Simulation summary

At the r2SCAN meta-GGA level, Ta2TiMoC2 [P3m1] shows a cell volume (6 atoms) of 79.51 Å³ and a volume per atom of 13.25 Å³.
According to r2SCAN meta-GGA, HfNb2O6 [P42/mnm] has a cell volume (18 atoms) of 218.0 Å³ and a volume per atom of 12.11 Å³.
At the DFT (PBEsol) level, Cu3AsS4 [P-43m] shows a cell volume of 143.2 Å³ and a number of formula units Z of 1.
At the r2SCAN meta-GGA level, MgZr4N5 [I4/m] shows a cell volume of 235.1 Å³, a number of formula units Z of 2 and a volume per atom of 11.76 Å³.